Computed values

* NiTiO(PO4) (C2/c, no. 15): r2SCAN+U cell volume (Z = 4) 359.7 Å³, volume per atom 11.24 Å³
* wurtzite GaN (P63mc): DFT-HSE06 unit cell volume 45.50 Å³, number of atoms in the cell 4, volume per atom 11.38 Å³